First-principles data

Compound, Space group, System, Method, Result
NaBS2, "R-3c, no. 167", "F_S defect, Wyckoff position 18e (0.24, 0, 0.25), at the chemical potential limit most favorable to the defect", r2SCAN with HSE06 band edges, charge-state +1 formation energy (EF at the VB maximum) -0.52 eV; charge-state 0 formation energy (EF at the VB maximum) 2.00 eV; charge-state -1 formation energy (EF at the VB maximum) 5.45 eV
"P42/mnm GeO2(110) on P3121 BaZnO2(10-12), fit 3", -, -, r2SCAN+rVV10, work of separation 1.97 J/m²; shortest interfacial contact distance 1.81 Å; potential step due to the interface dipole 3.39 eV